Simulation summary

Calculations on the Sc-V-Ru compound ScVRu2 (P4/mmm, #123) with DFT (r2SCAN) yield a states at the Fermi level of 0.29 per eV per atom.
With DFT (r2SCAN), we obtain for the Ca-Sn compound Ca2Sn (P63/mmc, #194) a states at the Fermi level of 0.091 per eV per atom.
With r2SCAN+rVV10, we obtain for the francium bismuth bromide Fr4BiBr (C2/c, #15) a states at the Fermi level of 0.031 per eV per atom.
Calculations on Ca2HfTiAs4 (P2/m) with DFT (r2SCAN) yield a states at the Fermi level of 0.16 per eV per atom.
Calculations on Ta4SiSb2 (I4/mcm, #140) with DFT (r2SCAN) yield a states at the Fermi level of 0.59 per eV per atom.
Calculations on Y3VPt12 (P4/mmm) with DFT (r2SCAN) yield a states at the Fermi level of 0.69 per eV per atom.
With DFT (r2SCAN), we obtain for the Ca-La-Mg-Fe compound CaLa2MgFe (P4/mmm, #123) a states at the Fermi level of 0.63 per eV per atom.
With r2SCAN+rVV10, we obtain for the gallium bismuth arsenide Ga4Bi3As (P-43m, #215) a states at the Fermi level of 0.033 per eV per atom.
With r2SCAN+rVV10, we obtain for the Ir-Bi compound IrBi2 (Pnnm, #58) a states at the Fermi level of 0.36 per eV per atom.
With DFT (r2SCAN), we obtain for the Y-Hf-Al compound Y2HfAl9 (P4/mmm, #123) a states at the Fermi level of 0.24 per eV per atom.
Calculations on Sc2Rh4GaAl (P4/mmm) with DFT (r2SCAN) yield a states at the Fermi level of 0.12 per eV per atom.
Calculations on the Mn-Cu-Au compound MnCu3Au2 (Fddd, #70) with DFT (r2SCAN) yield a states at the Fermi level of 0.31 per eV per atom.